Calculated properties

LiLuTeS in P3m1 was studied in r2SCAN+rVV10, where its computed direct gap Eg^dir equals 2.99 eV and its computed fundamental gap including spin–orbit effects equals 1.73 eV.
T2-MgAl₂C₂ was studied in Boltzmann equation in r2SCAN+rVV10, where its Wigner coherence term as a fraction of the total lattice thermal conductivity at 300 K (r2SCAN, Boltzmann transport) equals 1.98 %, its ratio of κL in the most conductive direction to that in the least conductive at 300 K (Boltzmann transport, r²SCAN) equals 1.50, its worst-direction phonon thermal conductivity kph at 300 K (Boltzmann transport, r2SCAN) equals 15.09 W/mK, its mean phonon Γ/ω at 300 K (r2SCAN BTE) equals 1.42 % and its isotropically averaged lattice contribution to the thermal conductivity at 300 K (vdW-corrected r2SCAN) equals 20.16 W/mK.
Within r2SCAN+rVV10, Cs2Na2NpTe4 in C2/m is found to have a net magnetization of 0.00 μ_B/atom.
Na substituting for Ca in CaYSe2 in P4/mmm (1 in 8) was studied in r2SCAN+SOC, where its average DOS within approximately ±0.4 eV of the Fermi level equals 0.275 states/eV per atom.
RaMn(PO₄)F₂ in P2₁/c was studied in r2SCAN+U, where its fluorine 2p occupation number per atom equals 5.7 and its band center ε_2p − E_VBM of occupied F states equals -3.84 eV.
glassy Zr₀.₃₁Ti₀.₂₈Al₀.₂₃Lu₀.₁₈O₁.₈ was studied in r2SCAN+rVV10 (remark: a learned potential made the glass), where its mass density ρm equals 5.265 g cm⁻³, its E equals 125.909 GPa, its average coordination number of the cations equals 5.724, its average bond length equals 2.039 Å and its formation energy E_f equals -3.481 eV per atom.
Na₃Ca₂OsO₆ in C2/m was studied in r²SCAN, where its B/G ratio equals 1.63, its vl equals 5.66 km/s, its transverse acoustic velocity equals 3.28 km/s, its average elastic wave velocity vm equals 3.64 km/s, its θ_Debye equals 466 K and its minimum lattice thermal conductivity equals 1.3 W/mK.
the Ni₂Si (001) (Pnma)/MgF₂ (100) (P4₂/mnm) interface was studied in r2SCAN+rVV10, where its minimum atom–atom distance between film and substrate equals 2.05 Å and its interfacial dipole shift equals -0.0848 eV.
A neutral vacant Co site in BaMg₂LaCo in P4/mmm (30-atom cell) was studied in v2-sregTM, where its average DOS within approximately ±0.4 eV of the Fermi level equals 0.760 states/eV per atom.
Within r²SCAN, Pd12CuAl3 in P4/mmm is found to have a formation energy per atom of -0.46 eV per atom.
the V₂O₅ (001) (P2₁/m)/PbTe (110) (Fm3̄m) interface was studied in r2SCAN+rVV10, where its work of separation per unit area equals 0.532 J m-2, its minimum atom–atom distance between film and substrate equals 2.37 Å and its interfacial dipole shift equals 2.27 eV.
InAlO2 in R-3m (at 300 K) was studied in r²SCAN (remark: These force constants put the top of the spectrum at 704 cm⁻¹, where frozen waves give 798, so the fit is doubtful), where its cubic anharmonicity of the forces at classical thermal amplitudes as a percentage of the harmonic term equals 13, its percentage contribution of four-phonon processes to the scattering of heat-carrying phonons equals 10 and its coherence contribution to lattice thermal conductivity in percent equals 0.00.
A N dopant on a Se site in Rb₄Th₂(P₂Se₆)₃ in P1̄ (site 2i at 0.11 0.27 0.83, in the growth that favours it most) was studied in r2SCAN+rVV10 with HSE06 band edges, where its defect formation energy at the valence band maximum (q = +1) equals 1.74 eV, its defect formation energy at the valence band maximum (q = 0) equals 1.82 eV and its defect formation energy at the valence band maximum (q = -1) equals 2.49 eV.
Within LDA, In₃GaN₂As₂ in Cmm2 is found to have an average DOS within approximately ±0.4 eV of the Fermi level of 0.162 states/eV per atom.
Within r2SCAN+rVV10 with HSE06 band edges, a Co dopant on a Cu site in Cu₂HgSiTe₃S in Cm (remark: further charges may be stable) is found to have an emission bandwidth at 300 K for electron capture by a center of charge +1 of 0.23 eV.
Within r²SCAN, ordered AlSe₀.₅S₀.₅ in P2/m is found to have a cell volume per atom of 25.0 Å^3/atom.
Within r2SCAN+rVV10, RbK2CdCl5 in Immm is found to have a cell volume per atom of 30.2 Å^3/atom.
In₅S₈ in F4̄3m was studied in r²SCAN, where its avg. Bader charge (In) equals 1.43 e and its avg. Bader charge (S) equals -0.89 e.
Within r2SCAN+rVV10, MoSe₂ monolayer in contact with NiAl (110) is found to have an ideal work of separation (unrelaxed) of 0.743 J m-2, an interfacial separation d_int of 2.49 Å, a work function Φ of the contact of 4.90 eV and an E_vac(with sheet) − E_vac(without sheet) of -0.423 eV.
Within optB88-vdW, ZnGa2SiN4 in I-42m (on the lattice of ZnIn2SiN4) is found to have a computed energy band gap of 1.34 eV.
Within HSE06+D3, LaHBr₂ in P6₃/mmc is found to have a computed direct gap Eg^dir of 4.85 eV, a mass per unit volume of 5.16 g cm⁻³ and an energy above the convex hull of competing phases of -42 meV per atom.
Within HSE, Mg₆Hf₉N₁₆ in I4̄2m is found to have a computed energy band gap of 1.74 eV.
Within r²SCAN, Y₂CTe in P6₃/mmc is found to have a principal EFG component Vzz at the Y site of 1.46 ×10²¹ V/m², an yttrium electric field gradient (EFG) asymmetry parameter of 0.00, a principal EFG component Vzz at the C site of 0.31 ×10²¹ V/m², a carbon electric field gradient (EFG) asymmetry parameter of 0.00, a principal EFG component Vzz at the Te site of 10.5 ×10²¹ V/m² and a tellurium electric field gradient (EFG) asymmetry parameter of 0.00.
amorphous In33Sn28Al24Mg15 oxide was studied in r2SCAN+rVV10 (remark: a learned potential made the glass), where its mass density ρm equals 5.639 g cm⁻³, its E equals 119.149 GPa, its average coordination number of the cations equals 5.366, its average bond length equals 2.044 Å and its formation energy E_f equals -2.244 eV per atom.